First-principles data

According to DFT (PBEsol), AsNbO4 (Cmmm, #65) has a cell volume of 142.4 Å³ and a number of atoms in the cell of 12.
At the PET-OMAD-S (machine-learned potential) level, CaRu2BGe2 (P4/mmm) shows a cell volume (6 atoms) of 92.95 Å³ and a volume per atom of 15.49 Å³.
At the optB88-vdW level, Yb2Ti2O7 (Fd-3m, #227) shows a cell volume of 1025 Å³ and a number of formula units Z of 8.
According to DFT (PBEsol), ZrNi6Si6 (P6/mmm) has a cell volume of 156.4 Å³ and a number of formula units Z of 1.
At the DFT (r2SCAN) level, Ca2LaPt2 (P2_1/m, #11) shows a cell volume (Z = 2) of 277.8 Å³ and a volume per atom of 27.78 Å³.
According to hybrid DFT (HSE06), CoIrHf3Si4 (Cm, #8) has a cell volume of 280.4 Å³, a number of formula units Z of 2 and a volume per atom of 15.58 Å³.
At the DFT (PBE) level, PrMn9In2 (P4/mbm, #127) shows a cell volume (Z = 2) of 368.9 Å³.
According to DFT (PBE), Cd4HfSnO8 (P2/m) has a cell volume of 187.1 Å³ and a number of formula units Z of 1.